We ran r2SCAN+rVV10 on Pmmn TaNi3(010) on P4/nmm LaOF(100) (remark: this method failed a lab check: work of separation) and found that its work per unit area to separate the interface into two free surfaces is 2.09 J/m2.